Simulation summary

orthorhombic bismuthyl iodate (space group Pca2₁) by PBE0 -> calculated bandgap energy 4.52 eV; vs experiment: optical gap 3.17 eV (powder, indirect, hydrothermal 72 h, 52 nm crystallites, diffuse reflectance Tauc plot)
Cr2S3Se (space group P3m1) by LDA+U -> calculated bandgap energy 0.31 eV